DFT results

Q: What does r2SCAN+rVV10 with HSE06 band edges give for Cu2WS4 on InSe (remark: this method failed a lab check: barrier for holes)?
A: The barrier height for holes going from InSe to Cu$_2$WS$_4$ is -0.124 eV.

Q: What does r²SCAN give for a La–Mg defect pair (La$_{\mathrm{Zr}}$–Mg$_{\mathrm{Zr}}$) in monoclinic O$_2$Zr (remark: the host may rearrange around La_Zr–Mg_Zr(0); the host may rearrange around La_Zr–Mg_Zr(-1))?
A: The acceptor ionization energy (-/0) is 0.36 eV.

Task: estimate the r2SCAN+rVV10 result for CdZnTeSe [R3m].
Answer: mean Bader basin volume V$_{Bader}$ of Cd 22.7 Å³, mean Bader basin volume V$_{Bader}$ of Zn 16.3 Å³, mean Bader basin volume V$_{Bader}$ of Te 40.8 Å³ and mean Bader basin volume V$_{Bader}$ of Se 33.2 Å³

Q: What does r²SCAN give for O$_6$TeY$_2$ [P321]?
A: The magnetic moment is 0.00 μ_B/atom.